First-principles data

[AFQMC on cohesion (with the RPA's size correction)] tetragonal MoZnSr2O6: cohesive energy from auxiliary-field quantum Monte Carlo = 5.33 eV per atom, correlation share of E_coh = 46.4 %
[AFQMC on cohesion (with the RPA's size correction)] monoclinic Rb2AsS3 [No. 12]: cohesive energy from auxiliary-field quantum Monte Carlo = 3.21 eV per atom, correlation share of E_coh = 45 %